TmAu (Cmcm, orthorhombic); DFT-r2SCAN; nearest neighbours (Tm–Au) 2.93 Å
NiAuSe2 (R-3m); DFT-r2SCAN; nearest neighbours (Au–Se) 2.42 Å; nearest neighbours (Ni–Se) 2.43 Å